Calculated properties

At the r2SCAN level, In2PtSr (Cmcm, orthorhombic) shows a spectral position of the reflectivity minimum of 550 nm and a dip reflectance of 48 %.
According to r2SCAN, Ir7Si6Ti4 (Im-3m, cubic) has a spectral position of the reflectivity minimum of 420 nm and a dip reflectance of 49 %.
According to r2SCAN, Ho5S7 (C2/m, monoclinic) has a spectral position of the reflectivity minimum of 600 nm and a dip reflectance of 14 %.
According to r2SCAN+rVV10, PSn5Te4 (Imm2, orthorhombic) has a spectral position of the reflectivity minimum of 480 nm and a dip reflectance of 63 %.